Calculated properties

r2SCAN meta-GGA run on non-crystalline Na₂Si₂O₅, point defect Cr_Si, averaged over sites, EF = E_VBM, chemical potentials from bcc Cr and elemental Si (remark: the same calculation in HSE06 failed its lab check; a learned potential made the glass) finished: ΔEf (charge state +2) = 2.88 eV, ΔEf (charge state +1) = 2.25 eV, ΔEf (charge state 0) = 3.11 eV, ΔEf (charge state -1) = 6.00 eV, ΔEf (charge state -2) = 10.26 eV
CCSD(T) embedded in RPA+ run on Ga2O3, neutral O vacancy (on the site with bonds of Ga 1.83, Ga 1.94, Ga 1.94 Å), β-phase, charge 0 (remark: this method missed its lab check) finished: E_f relative to half a free O₂ molecule = 5.38 eV
r2SCAN meta-GGA run on non-crystalline Al₂SiO₅, point defect W_Al, average over sites, Fermi level at the valence band maximum, μ_W from bcc W and μ_Al from fcc Al (remark: the same calculation in HSE06 failed its lab check; a learned potential made the glass) finished: ΔEf (charge state +2) = 1.57 eV, ΔEf (charge state +1) = 3.29 eV, ΔEf (charge state 0) = 6.14 eV, ΔEf (charge state -1) = 9.74 eV
r2SCAN meta-GGA run on amorphous InGaZnO4, Ru on In's site, mean over sites, Fermi level at the valence band's top, against hcp Ru and tetragonal In (remark: the same calculation in HSE06 failed its lab check; a learned potential made the glass) finished: ΔEf (charge state +3) = 1.02 eV, ΔEf (charge state +2) = 0.67 eV, ΔEf (charge state +1) = 1.43 eV, ΔEf (charge state 0) = 3.05 eV, ΔEf (charge state -1) = 5.77 eV